Q: What does r²SCAN+U give for CoPd2F9 (space group C2)?
A: The local magnetic moment on Co is 2.64 μB and the local magnetic moment on Pd is -0.33 μB.

Task: estimate the r²SCAN+rVV10 result for orthorhombic Cs$_5$PbS$_4$ (space group Pmmn).
Answer: energy above the hull (EAH) 103 meV/atom, E$_{coh}$ per atom 3.01 eV per atom, mass density 3.76 g/cc and spin-orbit-corrected formation energy per atom -1.067 eV per atom

Task: estimate the HSE result for the (11-20) surface of Pb4SnSSe4 (space group R3m) (6.4 Å film).
Answer: mean nearest-neighbour distance 2.705 Å, slab thickness between the outermost nuclei 4.276 Å and shortest interatomic distance 2.391 Å

Q: What does r²SCAN with HSE06 band edges give for the point defect W$_\text{Sr}$ in orthorhombic Sr$_3$WN$_4$ (space group Pmn2$_1$) (Wyckoff position 4b at (0.24, 0.33, 0.5))?
A: The unpaired-spin count for q = +4 is 0.00, the unpaired-spin count for q = +3 is 1, the unpaired-spin count for q = +2 is 0.00 and the unpaired-spin count for q = +1 is 1.

Q: What does r²SCAN give for hexagonal ZnMoN$_2$ (space group P6$_3$/mmc) (300 K)?
A: The upper cut-off frequency enclosing 50% of the integrated spectral thermal conductivity κ(ω) for 100 nm grains is 182 cm^-1 and the upper cut-off frequency enclosing 90% of the integrated spectral thermal conductivity κ(ω) for 100 nm grains is 304 cm^-1.

Q: What does LDA give for BCl3 (space group P63/m) (at 8 GPa)?
A: The elastic stiffness coefficient c$_{33}$ is 92.28 GPa, the elastic stiffness coefficient c$_{44}$ is 17.33 GPa and the isotropic Poisson ratio (VRH) is 0.293.

Task: estimate the r²SCAN result for monoclinic PmTb$_2$HoN$_4$ (space group P2/m) (remark: 4f levels left out).
Answer: energy above the hull (EAH) 18 meV/atom and mass density 9.34 g/cc

Task: estimate the r²SCAN result for tetragonal Ca$_5$Cu$_2$Zn (space group I4/mcm).
Answer: ħω_p 3.20 eV, root mean square (RMS) electron velocity on the Fermi surface 4.19 ×10⁵ m/s, bulk resistivity × electron mean free path 21.0 ×10⁻¹⁶ Ω m², minimum unscreened plasma frequency 2.91 eV, largest principal plasma frequency 3.34 eV and ρ$_{0λ}$ along the best axis 19.2 ×10⁻¹⁶ Ω m²